Calculated properties

r2SCAN with HSE06 band edges run on SbO2F (Cc, monoclinic), vacancy on the O sublattice (VO), Wyckoff position 4a (0.07, 0.08, 0.75) (remark: further charges may be stable) finished: zero phonon line (hole capture at charge 0) = 1.85 eV, relaxation energy (hole capture at charge 0) = 1.20 eV, mean phonon energy (hole capture at charge 0) = 26 meV, lower bound on the Huang Rhys factor (hole capture at charge 0) = 46.7, classical barrier to nonradiative capture (hole capture at charge 0) = 0.09 eV, emission peak if radiative (hole capture at charge 0) = 0.64 eV